At the DFT-PBE level, Ba2CaIrO6 in Fm-3m (remark: not the ground state) shows a cell volume (Z = 4) of 603.1 Å³.

At the DFT (LDA) level, CdSe in Fm-3m shows a cell volume of 171.7 Å³ and a number of atoms in the cell of 8.